Computed values

- WScO4 in Cmmm, No. 65, at 600 K: r²SCAN+U phonon thermal conductivity 9.4 W/(m·K), isotopically pure lattice thermal conductivity 9.4 W/(m·K), lattice thermal conductivity κ_L for 100 nm grains 7.2 W/(m·K), phonon thermal diffusivity D_ph 2.9 mm²/s, volumetric heat capacity at constant volume 3.26 MJ/(m³ K), heat-capacity-weighted phonon–phonon linewidth in per cent of frequency 3.9
- V3O7 in Pmmn, No. 59, at 600 K: r²SCAN+U+rVV10 κ_L along a 5.5 W/(m·K), lattice thermal conductivity κ_l in the b direction 4.0 W/(m·K), LTC along the c-axis 2.2 W/(m·K)
- MnZn2O4 in P4_322, No. 95, at 600 K: r²SCAN+U κ_L along a 5.4 W/(m·K), lattice thermal conductivity κ_l in the b direction 5.4 W/(m·K), LTC along the c-axis 6.1 W/(m·K)
- YbOCl in R-3m, No. 166, at 300 K: r²SCAN+rVV10 phonon thermal conductivity 13 W/(m·K), isotopically pure lattice thermal conductivity 13 W/(m·K), lattice thermal conductivity κ_L for 100 nm grains 7.9 W/(m·K), phonon thermal diffusivity D_ph 6.7 mm²/s, volumetric heat capacity at constant volume 1.96 MJ/(m³ K), heat-capacity-weighted phonon–phonon linewidth in per cent of frequency 0.98
- MoTbO4F in P2_1/c, No. 14, at 300 K: r2SCAN κ_L along a 2.5 W/(m·K), lattice thermal conductivity κ_l in the b direction 2.1 W/(m·K), LTC along the c-axis 2.8 W/(m·K)
- NbRuSr2O6 in I4/m, No. 87, at 600 K: r2SCAN κ_L along a 2.3 W/(m·K), lattice thermal conductivity κ_l in the b direction 2.3 W/(m·K), LTC along the c-axis 2.6 W/(m·K)
- ScSiSe3 in R-3, No. 148, at 300 K: r²SCAN+rVV10 phonon thermal conductivity 7.7 W/(m·K), isotopically pure lattice thermal conductivity 8.0 W/(m·K), lattice thermal conductivity κ_L for 100 nm grains 4.3 W/(m·K), phonon thermal diffusivity D_ph 5.0 mm²/s, volumetric heat capacity at constant volume 1.55 MJ/(m³ K), heat-capacity-weighted phonon–phonon linewidth in per cent of frequency 0.93
- Rb2CoF4 in I4/mmm, at 300 K: r²SCAN+U κ_L along a 2.7 W/(m·K), lattice thermal conductivity κ_l in the b direction 2.7 W/(m·K), LTC along the c-axis 1.7 W/(m·K)
- PtBaGeO6 in P312, No. 149, at 300 K: r2SCAN κ_L along a 5.6 W/(m·K), lattice thermal conductivity κ_l in the b direction 5.6 W/(m·K), LTC along the c-axis 2.9 W/(m·K)
- VTiN2 in P4/mmm, No. 123, at 600 K: r2SCAN (remark: metallic, and in good metals electrons carry most of the heat; the lattice part leaves out scattering by electrons, so may be too high) phonon thermal conductivity 13 W/(m·K), isotopically pure lattice thermal conductivity 13 W/(m·K), lattice thermal conductivity κ_L for 100 nm grains 8.0 W/(m·K), phonon thermal diffusivity D_ph 3.2 mm²/s, volumetric heat capacity at constant volume 4.11 MJ/(m³ K), heat-capacity-weighted phonon–phonon linewidth in per cent of frequency 2.7
- Nb3Sb2Te5 in I-43m, No. 217, at 600 K: r2SCAN phonon thermal conductivity 5.0 W/(m·K), isotopically pure lattice thermal conductivity 5.1 W/(m·K), lattice thermal conductivity κ_L for 100 nm grains 3.1 W/(m·K), phonon thermal diffusivity D_ph 3.0 mm²/s, volumetric heat capacity at constant volume 1.69 MJ/(m³ K), heat-capacity-weighted phonon–phonon linewidth in per cent of frequency 0.99
- Co2BiBP2O10 in P2_1/m, No. 11, at 300 K: r²SCAN+U κ_L along a 3.5 W/(m·K), lattice thermal conductivity κ_l in the b direction 3.1 W/(m·K), LTC along the c-axis 3.6 W/(m·K)